Calculated properties

At the r2SCAN+rVV10 with HSE06 band edges level, a missing Zr atom (VZr) in 1T-zirconium disulfide shows a zero phonon line (hole capture at charge -4) of 0.88 eV, a relaxation energy (hole capture at charge -4) of 0.24 eV, an emission peak if radiative (hole capture at charge -4) of 0.63 eV and an emission width at 300 K (hole capture at charge -4) of 0.26 eV.
At the r2SCAN with HSE06 band edges level, an O self-interstitial (Oᵢ) in Na₂BeB₂O₅ (C2/c, monoclinic) shows a zero phonon line (hole capture at charge -2) of 3.43 eV, a relaxation energy (hole capture at charge -2) of 1.05 eV, a mean phonon energy (hole capture at charge -2) of 80 meV, a lower bound on the Huang Rhys factor (hole capture at charge -2) of 13.1, a classical barrier to nonradiative capture (hole capture at charge -2) of 1.36 eV and an emission peak if radiative (hole capture at charge -2) of 2.38 eV.